Simulation summary

r²SCAN run on Er2MgS4 (Fd-3m, No. 227) finished: effective mass of electrons = 0.47 m_0
GGA-PBEsol run on TiNbMo2O6 (R3, No. 146) (remark: doubtful) finished: ΔHf = -2.20 eV/atom
HSE06+D3 run on C10H12N2O8Te2 (P-1, No. 2) finished: theoretical minimum direct band gap = 4.302 eV
GGA-PBEsol run on In2S (R-3m, No. 166), Tl_In (3-fold site), 1-in-16 replacement finished: substitutional energy = 0.14 eV